* P42/nmc HfO2(001), distorted by relaxation, on P63/mmc Ru(10-11): r2SCAN+rVV10 (remark: this method missed its lab check) out-of-plane static εr of the film 16.2
* Si3N4(10-10) [P31c] on an Al(110) [Fm-3m] substrate, which rearranged: r2SCAN+rVV10 (remark: this method missed its lab check) out-of-plane static εr of the film 7.84